When tetragonal SrPd₂Ga₂ (I4/mmm) is calculated with r2SCAN meta-GGA, the bulk modulus is 81 GPa.
When tetragonal La₂MgAg₄Ga₃ (P4̄m2) is calculated with r2SCAN meta-GGA, the spectral width of the hyperbolic regime is 0.00 eV and the mean interband ε″ (800–2500 nm) is 35.
We ran r2SCAN meta-GGA on Y3Sc2Sb3 (P63/mcm) and found that its mean atomic volume is 26 Å3/atom.
When a substitutional Al atom in diamond cubic Si (in the growth that favours it most) is calculated with r²SCAN with HSE06 band edges, the midgap formation energy is 0.88 eV.
We ran r2SCAN meta-GGA on orthorhombic Au₃In₂Sb (Cmcm) and found that its gold 5d density of states at the Fermi energy per eV per gold atom is 0.080, its indium 5s density of states at the Fermi energy per eV per indium atom is 0.11, its indium 5p density of states at the Fermi energy per eV per indium atom is 0.35, its antimony 5s density of states at the Fermi energy per eV per antimony atom is 0.070 and its antimony 5p density of states at the Fermi energy per eV per antimony atom is 0.40.
When cubic Co₆RhPd (Fm3̄m) is calculated with r2SCAN meta-GGA, the crystallographic density Dx is 9.77 g/cm³, the cohesive energy Ec is 4.71 eV/atom and the electronic density of states at the Fermi level N(EF) is 0.69 per eV per atom.
We ran r²SCAN with HSE06 band edges on K on Ba's site in BaLa2ZnS5 (I4/mcm) (remark: further charges may be stable) and found that its ε(+1/−1) − Ev is 0.34 eV and its Ec − ε(+1/−1) is 1.99 eV.
We ran r2SCAN meta-GGA on rhombohedral Cu₃Al (R3̄m) and found that its room-temperature resistivity is 5 μΩ-cm.
We ran r2SCAN meta-GGA on orthorhombic ZrP₂ (Pnma) and found that its electron-phonon coupling strength is 0.18, its partial λ of the lowest three phonon branches relative to λ_tot is 14 %, its Tc is 0.00 K, its Tc (anisotropic) is 0.00 K, its Sommerfeld constant γ including the electron-phonon factor (1 + λ) is 0.97 mJ/(K² mol of formula units) and its density of states at the Fermi level for both spins is 0.12 per eV per atom.
When β-YF3-structured YF₃(001) covered by Cu(001) is calculated with r²SCAN+rVV10 with HSE06 band edges, the φBn is 4.09 eV.
We ran DFT (PBEsol) on tetragonal YScIn₂N₄ (I4̄m2) and found that its εs is 57.
When triclinic C₁₂H₁₄MnN₄O₁₄ (P1̄) is calculated with r²SCAN+U+rVV10 shifted to the HSE06 gap, the computed optical absorption onset relative to Eg is 0.02 eV, the threshold energy for direct absorption of 10 per micrometer is 1.62 eV, the direct contribution to the absorption coefficient at 589 nm is 11 per μm and the theoretical maximum power conversion efficiency of a 0.5 μm thick solar cell from direct absorption is 23.7 %.
When SrSe2O5 (P-1) is calculated with r2SCAN meta-GGA, the C24 is 2.0 GPa, the C25 is -1.0 GPa, the C26 is 2.1 GPa, the C34 is -2.6 GPa, the C35 is -5.1 GPa and the C36 is -1.5 GPa.
We ran DFT (PBEsol) on monoclinic AlInSiS (Cc) (remark: doubtful) and found that its orientationally averaged effective hole mass (harmonic average) is 0.363 m_e.
We ran r²SCAN+rVV10 with HSE06 band edges on the S vacancy in orthorhombic Ag₂SnTe₂S (Cmc2₁) (remark: further charges may be stable) and found that its number of unpaired electrons in the -1 charge state is 1 and its number of unpaired electrons in the -2 charge state is 0.00.
We ran HSE06 hybrid DFT on rhombohedral Bi₂Sb₂Te₃Se₃ (R3m) and found that its computed minimum direct energy gap is 0.54 eV, its computed E_gap with SO coupling is 0.06 eV and its computed spin-orbit-corrected direct band-gap energy is 0.06 eV.
When Mn2GaC MAX phase (P63/mmc) is calculated with r2SCAN meta-GGA, the energy gain of noncollinear order over the lowest collinear state is 0.0 meV per magnetic atom, the energy gain of noncollinear order at fixed geometry is 0.0 meV per magnetic atom, the noncoplanar stabilization energy relative to the most stable coplanar or collinear spin configuration is 0.0 meV per magnetic atom, the stabilization energy of the most stable spin configuration found, collinear or not, relative to the trial's own configuration is 0.0 meV per magnetic atom, the resultant moment per magnetic site with spin orientations relaxed is 0.00 μB and the net magnetization μ₀M with unconstrained spin directions is 0.00 T.
We ran r2SCAN meta-GGA on MgVRhIr (P4mm) and found that its 450 nm reflectance is 54 %, its 550 nm reflectance is 57 %, its 633 nm reflectance is 55 % and its 650 nm reflectance is 55 %.
We ran HSE06 hybrid DFT on triclinic Tl₃MoBr₂Cl₆ (P1̄) and found that its maximum absolute site-projected moment within Mo spheres is 2.04 μB.
When BaY2Mg9 (R-3m) is calculated with r2SCAN meta-GGA, the volume dependence of the magnetic moment, ∂ln m/∂ln V is 2.83 and the K is 36.2 GPa.
When B1 LaP (on the r2SCAN+rVV10 structure) is calculated with HSE06 hybrid DFT, the computed band gap is 0.1 eV.
When PdPtSe4 (P2/m) is calculated with r²SCAN+rVV10, the plasma energy is 2.98 eV, the vF,rms is 4.64 ×10⁵ m/s, the ρ0 × λ is 27.7 ×10⁻¹⁶ Ω m², the min. plasma freq. is 2.59 eV, the plasma frequency along the direction where it is highest is 3.55 eV and the ρλ product along the best axis is 20.8 ×10⁻¹⁶ Ω m².
We ran r²SCAN+rVV10 with HSE06 band edges on an orthorhombic SnS(100)/tetragonal Ga₂AsP(100) [zincblende (110)] stack and found that its CBM of the film relative to the substrate is -0.628 eV.
When tetragonal AgAu₅Si (P4/mmm) is calculated with r2SCAN meta-GGA, the plasma energy is 7.21 eV, the vF,rms is 11.2 ×10⁵ m/s, the ρ0 × λ is 11.0 ×10⁻¹⁶ Ω m², the min. plasma freq. is 7.20 eV, the plasma frequency along the direction where it is highest is 7.22 eV and the ρλ product along the best axis is 10.9 ×10⁻¹⁶ Ω m².